CuAl2-type FeGe2
functional: PBE0
unit-cell volume: 177.1 Å³
number of atoms in the cell: 12
volume per atom: 14.76 Å³

AgBi2F12 in #2
functional: DFT-PBE
conventional cell volume (15 atoms): 269.7 Å³

SrCa2Sb2 in #164
functional: r²SCAN+rVV10
unit cell volume (Z = 1): 179.7 Å³
volume per atom: 35.94 Å³

IrNi2Ag in R-3m
functional: DFT-PBEsol
unit cell volume (hexagonal axes, Z = 3): 155.6 Å³

SrCa2BiN3 in #65
functional: DFT-r2SCAN
unit-cell volume (Z = 4): 570.6 Å³
volume per atom: 20.38 Å³

Co2NiPt2CuAl6 in #25
functional: DFT-PBEsol
unit-cell volume (12 atoms): 152.1 Å³

CaMo2O4 in #62
functional: r²SCAN+U
cell volume: 334.0 Å³
number of formula units Z: 4

TiV2O4 in #227
functional: r²SCAN+U
unit-cell volume (Z = 8): 618.8 Å³

L12 TiAl3
functional: BEEF-vdW
unit-cell volume: 62.68 Å³
number of formula units Z: 1

BGa2As2Sb in P3m1
functional: SCAN
volume of the unit cell (Z = 1): 127.1 Å³

Ca2CdTeO6 in #146
functional: DFT-PBEsol
unit cell volume (hexagonal axes, Z = 3): 395.0 Å³

RbAuThTe3 in #63
functional: r²SCAN+rVV10
cell volume V (Z = 4): 824.4 Å³
volume per atom: 34.35 Å³